We ran vdW-DF3-opt1 on BaWS4 [I41/a] and found that its unit-cell volume (Z = 4) is 663.4 Å³ and its volume per atom is 27.64 Å³.
When L12 CuPt3 is calculated with MEAM (force field), the unit-cell volume (Z = 1) is 57.50 Å³ and the volume per atom is 14.37 Å³.
We ran r2SCAN meta-GGA on La2AgGa4Al3 [P-4m2] and found that its unit-cell volume (Z = 1) is 205.8 Å³.
When KAu3S2 [P-3m1] is calculated with DFT (PBEsol), the unit-cell volume (Z = 1) is 153.6 Å³.
We ran r2SCAN meta-GGA on delafossite CuRhO2 [R-3m] and found that its unit-cell volume (hexagonal axes, 12 atoms) is 140.4 Å³.
When Cs2RhCl3I3 [R3m] is calculated with SevenNet-l3i5 (machine-learned potential), the unit-cell volume (hexagonal axes, Z = 3) is 1044 Å³ and the volume per atom is 38.66 Å³.
We ran r2SCAN meta-GGA on ScTi2B4N [R3m] and found that its unit-cell volume (hexagonal axes) is 221.5 Å³, its number of formula units Z is 3 and its volume per atom is 9.230 Å³.
We ran r2SCAN meta-GGA on Ag3Sn [I4/mmm] and found that its unit-cell volume (Z = 2) is 151.0 Å³ and its volume per atom is 18.87 Å³.
We ran MS-B86bl on V3Li [Cmmm] and found that its unit-cell volume (8 atoms) is 112.8 Å³.
When TlYS2 [R-3m] is calculated with MACE-MPA-0 (machine-learned potential), the unit-cell volume (hexagonal axes) is 319.7 Å³, the number of formula units Z is 3 and the volume per atom is 26.64 Å³.
We ran DFT (PBEsol) on LuScTaNbO8 [P2] and found that its unit-cell volume is 143.3 Å³ and its number of formula units Z is 1.
We ran r2SCAN meta-GGA on Sc4AlN5 [I4/mmm] and found that its unit-cell volume (20 atoms) is 217.1 Å³.
When TaSbO5 [P4/nmm] is calculated with r2SCAN meta-GGA, the unit-cell volume (Z = 2) is 195.6 Å³.
We ran PBE+D3 on indium monotelluride [R3m] (remark: doubtful) and found that its unit-cell volume (hexagonal axes) is 439.9 Å³ and its number of formula units Z is 6.
We ran r²SCAN+rVV10 on CuW3TeI5 [P-1] and found that its unit-cell volume (20 atoms) is 589.6 Å³.
When ordered Ge0.5Sn0.5Se0.75Te0.25 [Amm2] is calculated with rVV10, the unit-cell volume is 443.5 Å³ and the number of atoms in the cell is 16.
When A-type yttrium oxide is calculated with LAK, the unit-cell volume is 69.66 Å³ and the number of atoms in the cell is 5.
We ran r²SCAN+rVV10 on C9H11N3O2 [Cc] and found that its unit-cell volume is 900.0 Å³ and its number of atoms in the cell is 100.
When Li2GeSe3 [Imm2] is calculated with DFT-LDA, the unit-cell volume is 267.4 Å³ and the number of atoms in the cell is 12.
We ran vdW-DF3-opt1 on YHSe2 [Pmn2_1] and found that its unit-cell volume (8 atoms) is 187.4 Å³ and its volume per atom is 23.42 Å³.
We ran r2SCAN meta-GGA on LiNaBi2Se4 [P2/m] and found that its unit-cell volume is 204.9 Å³ and its number of formula units Z is 1.
When TaMoN2 [Pmm2] is calculated with DFT (PBEsol), the unit-cell volume (4 atoms) is 41.08 Å³.
We ran DFT (PBEsol) on AlBi2Se4 [Pbam] and found that its unit-cell volume (14 atoms) is 352.1 Å³.
We ran r2SCAN meta-GGA on Cu4O [C2/c] and found that its unit-cell volume (160 atoms) is 1776 Å³.